Simulation summary

Formula; Space group; Functional; Result
hexagonal TiSSe; P6_3mc; rev-vdW-DF2; "unit-cell volume 124.9 Å³; number of formula units Z 2"
ZrFe4Si2; Pnnm; DFT-r2SCAN; "unit cell volume 188.0 Å³; number of atoms in the cell 14"
GaAl2P3; Cc; r2SCAN+D3(BJ); volume of the unit cell (Z = 4) 483.7 Å³
monoclinic NiPt2Cu2Ga; P2/m; DFT-HSE06; "volume of the conventional unit cell 78.48 Å³; number of atoms in the cell 6; volume per atom 13.08 Å³"
InAlB2N4; R3m; DFT-PBEsol; "cell volume (hexagonal axes) 221.7 Å³; number of formula units Z 3"
tetragonal Ca2AlBiO6; I4/m; DFT-HSE06; conventional cell volume (Z = 2) 234.7 Å³
triclinic CsGeTeS2; P1; optB88-vdW; "conventional cell volume 346.5 Å³; number of atoms in the cell 10; volume per atom 34.65 Å³"
trigonal Ca2PdAu6; P-3m1; DFT-r2SCAN; "cell volume 182.8 Å³; number of atoms in the cell 9"
hexagonal Y3CoScS7; P6_3; DFT-PBEsol; "conventional cell volume 480.7 Å³; number of atoms in the cell 24; volume per atom 20.03 Å³"
Mg2Zn4S5Se; P3m1; DFT-PBEsol; "cell volume V 249.8 Å³; number of formula units Z 1"
rhombohedral Li2SbNbO6; R-3; PET-OMat-S (machine-learned potential); "volume of the unit cell (hexagonal axes) 326.9 Å³; number of formula units Z 3; volume per atom 10.90 Å³"
CsRbCd2Sb2; P-3m1; r2SCAN+rVV10; unit cell volume (6 atoms) 228.0 Å³
monoclinic Ni3ZrO5; Cm; r2SCAN+U; "unit-cell volume 192.1 Å³; number of formula units Z 2"
orthorhombic HfTaB2; Amm2; r2SCAN+rVV10; "cell volume (8 atoms) 95.44 Å³; volume per atom 11.93 Å³"
monoclinic W2S3Te; Pm; r2SCAN+D3(BJ); "unit cell volume 120.3 Å³; number of formula units Z 1"
RhPtAg; P2/m; DFT-HSE06; unit cell volume (Z = 2) 91.63 Å³
tetragonal Zr3Ru2Pt; P4/mmm; PET-OMat-S (machine-learned potential); "unit cell volume (6 atoms) 107.7 Å³; volume per atom 17.96 Å³"
ScSb3Se4Te2; Pm; vdW-DF-cx; unit cell volume (10 atoms) 277.1 Å³
hexagonal BaRh3Ni2; P6/mmm; PET-OMat-S (machine-learned potential); unit cell volume (6 atoms) 103.4 Å³
hexagonal SrIrO3; P6_3mc; DFT-PBEsol; "volume of the conventional unit cell 137.4 Å³; number of atoms in the cell 10"
ZrV2; I4/mmm; r2SCAN+SOC; "volume of the conventional unit cell 99.47 Å³; number of formula units Z 2; volume per atom 16.58 Å³"
orthorhombic Mo4RhPt3; Amm2; DFT-HSE06; "unit-cell volume 235.5 Å³; number of formula units Z 2"
monoclinic Ba4Sn2SO7; C2/m; DFT-r2SCAN; "volume of the unit cell 511.6 Å³; number of formula units Z 2"
tetragonal niobium arsenide (NbAs); P4/nmm; DFT-r2SCAN; "volume of the unit cell (4 atoms) 69.87 Å³; volume per atom 17.47 Å³"